formula	symmetry	method	total spin moment [μB per formula unit]
CuAu₂Hg₂	Cmmm	r2SCAN	0.00
CaScNi₃Si₄	Cmcm	r2SCAN	0.00